TlClO3 [R3m] by r²SCAN (remark: signs depend on the cell's orientation) -> d15 -27.4 pC/N, d22 0.3 pC/N, d31 9.2 pC/N, d33 -38.5 pC/N